[r2SCAN meta-GGA] Sc4NiRh2Au (space group R-3m): energy above the ground-state hull = 49 meV per atom, crystal binding energy relative to isolated atoms = 5.20 eV atom⁻¹, electronic DOS g(EF) = 0.58 per eV per atom, γ_bare = 10.96 mJ/(mol K²), crystallographic density Dx = 7.79 g/cc, ΔEf with SOC = -0.829 eV atom⁻¹
[DFT (PBEsol)] rock-salt LaSe (space group Fm-3m): αV/3 (300 K) = 10.72 ppm/K, Grüneisen coefficient at a temperature of 300 K = 1.682, heat capacity at constant pressure (300 K) = 49.86 J/(mol K), standard entropy at 298.15 K = 79.78 J/(mol K); vs measured: heat capacity = 11.757 cal/(mol K) (298 K), standard entropy = 19.4 cal/(mol K) (298 K)